Calculated properties

## Zn4Y3Ge4 (Immm)
r2SCAN results
ε2 at 0.5 eV excluding the intraband (Drude) term: 20
ε2 at 0.75 eV excluding the intraband (Drude) term: 14
ε2 at 1 eV excluding the intraband (Drude) term: 21
ε2 at 1.25 eV excluding the intraband (Drude) term: 25
ε2 at 1.5 eV excluding the intraband (Drude) term: 25
ε2 at 2 eV excluding the intraband (Drude) term: 19

## metavariscite AlPO4·2H2O, (10-1) facet, terminated by H (out of OH), with O (out of AlPO3H), H, O (out of OH), H (out of OH), O, AlPO2H (out of AlPO3H), OH, O (out of OH) and AlPO3H beneath, from the bulk band edges
r2SCAN results
surface ionization potential: 7.54 eV